Computed values

| Crystal | Space group | Case | Method | Remark | Result | experiment |
|---|---|---|---|---|---|---|
| NbIrZn | P-62m | - | DFT (r2SCAN) | - | volume-normalized absorption cross section of a small nanosphere in water (400–700 nm) 10 μm²/μm³; volume-normalized absorption cross section of a small nanosphere in water (700–1350 nm) 4.0 μm²/μm³ | - |
| InBi4 | C2/m | - | r²SCAN+rVV10 | - | EF-referenced center of mass of the occupied Bi 6p partial DOS -2.70 eV | - |
| film of SnS(100) on BaH2(001) | - | - | r²SCAN+rVV10 with HSE06 band edges | - | ΔEv (film relative to the substrate) 1.58 eV; ΔEc (film relative to the substrate) -1.08 eV | - |
| Tl2HgGeTe4 | I-42m | - | r²SCAN+rVV10 shifted to the HSE06 gap | - | ordinary index no at 589 nm (E ⊥ c) 3.71; RI at 589 nm (along c) 4.57 | - |
| Na2YScSe3S | Pm | - | hybrid DFT (HSE06) | - | CBM effective mass 0.58 m₀ | - |
| Nb6MoNi | I4/mmm | - | DFT (r2SCAN) | metallic, and in good metals electrons carry most of the heat | B/G 3.23; P-wave velocity VP 5.55 km/s; transverse elastic wave velocity vt 2.60 km/s; mean sound velocity vm 2.93 km/s; characteristic Debye temperature Θ 340 K; minimum lattice contribution to the thermal conductivity 0.91 W/mK | - |
| TiSn2O4 | P42/mbc | at 300 K | DFT (r2SCAN) | - | κph 3.3 W/mK; phonon thermal conductivity of the isotopically pure crystal 3.3 W/mK; κL at 100 nm grain size 2.6 W/mK; lattice thermal diffusivity (D_lat) 1.5 mm²/s; heat capacity at constant volume (Cv) 2.18 MJ/(m³ K); Cv-weighted anharmonic phonon linewidth as % of frequency 5.8 | - |
| Li2BaIrCl8 | P-1 | - | r²SCAN+rVV10 | - | conduction-band effective mass at 4° to the b direction 4.0 m₀; effective mass mn* for electrons 21° away from the c axis 22 m₀; me* at 16° from the (100) plane normal 28 m₀ | - |
| Ge7Si9 | P1 | - | r²SCAN shifted to the HSE06 gap | - | long-wavelength refractive index 3.49; electronic part of the relative permittivity (εel) 12.2; index of refraction at 589 nm 4.09; long-wavelength birefringence 0.005; birefringence (λ = 589 nm) 0.017; photon energy at which the direct absorption coefficient reaches 1 μm⁻¹ 2.32 eV | - |
| K3As(0001) on top of Cu2O(111) | - | - | r²SCAN+rVV10 | - | work of interfacial separation 1.28 J/m²; shortest nearest-neighbor distance across the interface 2.41 Å; dipole potential step across the interface -3.11 eV | - |
| BaPb | Cmcm | - | isotropic Eliashberg theory in r²SCAN | - | r2SCAN-based critical temperature within the isotropic Migdal–Eliashberg formalism 0.0 K | - |
| CuAgGa | P4/nmm | - | DFT (r2SCAN) | - | width of the hyperbolic frequency range 0.00 eV; mean imaginary part of the interband dielectric function from 800 to 2500 nm 19 | - |
| BaPdS2 | Cmcm | at 600 K | r²SCAN+rVV10 | - | median phonon MFP for thermal transport 3.5 nm; median group velocity of heat-carrying phonons 2.0 km/s; median lifetime of heat-carrying phonons 2.0 ps | - |
| cubic Sc2O3 | - | - | BEEF-vdW | - | E_f -3.6 eV per atom | formation enthalpy = -1910.6 kJ/mol, or -3.9604 eV/atom |
| Cmcm YGe3(001) on P63/mmc InSe(0001) | - | - | r²SCAN+rVV10 with HSE06 band edges | this method failed a lab check: a barrier's change between two metals on one substrate | n-type Schottky barrier height -0.243 eV; p-type Schottky barrier height 1.37 eV | - |
| BaAs2S4 | P21/c | - | hybrid DFT (HSE06) | - | computed band-gap energy 2.4 eV | - |
| TlLaS2 | R-3m | P on S's site | r²SCAN+rVV10, against HSE06's band edges | - | EC − ED 2.40 eV; dopant acceptor level above the VBM 0.19 eV; deepest defect level measured from the nearest band edge 0.19 eV | - |
| MoCr2PtN | P4/mmm | - | DFT (r2SCAN) | - | shear modulus G 115 GPa; modulus of elasticity 293 GPa; Poisson's ratio σ 0.28; ρ_calc 10.8 g cm⁻³; bulk modulus of elasticity 218 GPa; universal anisotropic index 0.28 | - |
| 2H-CuInO2 | P63/mmc | temp. 300 K | DFT (r2SCAN) | - | lattice thermal conductivity κL of an individual 100 nm crystallite along the a axis 11 W/mK; single-grain lattice thermal conductivity κl (b axis, 100 nm grain) 11 W/mK; intragrain lattice thermal conductivity along c for a grain size of 100 nm 18 W/mK | - |
| KCaMnCl6 | C2/c | - | r²SCAN+U+rVV10 | - | VBM offset between the two spin channels 0.54 eV; energy separation between the spin-up and spin-down conduction band minima 2.67 eV | - |
| Zr6Cr3IrPt2 | Cmmm | - | PET-OMat-S (machine-learned potential) | - | transverse acoustic velocity vT in polycrystalline form 2.258 km/s; Debye temperature ΘD from the average sound velocity 289.8 K | - |
| Zr2Rh4Pd2B | I4/mmm | - | DFT (r2SCAN) | - | position of the reflectivity dip 580 nm; reflectivity at the bottom of the spectral dip 53 % | - |
| AgNiBr4 | P2/m | - | r²SCAN+U+rVV10 | - | ħω_p 1.70 eV; √⟨v_F²⟩ 2.55 ×10⁵ m/s; resistivity–mean free path product (ρλ) 47.3 ×10⁻¹⁶ Ω m²; lowest Drude plasma frequency 1.31 eV; maximum Drude plasma frequency 2.14 eV; electrical resistivity times electron mean free path (ρ·λ) for transport along the best axis 32.1 ×10⁻¹⁶ Ω m² | - |
| Zr5Sn3Te | P63/mcm | - | DFT (r2SCAN) | - | reflectance at 450 nm 46 %; reflectance at 550 nm 42 %; reflectance at 633 nm 51 %; reflectance at 650 nm 52 % | - |